Simulation summary

Task: estimate the r2SCAN+rVV10 result for chalcopyrite copper gallium telluride.
Answer: formation energy -0.32 eV/atom
When CuGaTe2 (I-42d) is measured, the formation enthalpy is -168.2 kJ/mol, or -0.4358 eV/atom.

Q: What does r2SCAN meta-GGA give for CePtSn (Pnma, orthorhombic)?
A: The bulk modulus is 100 GPa.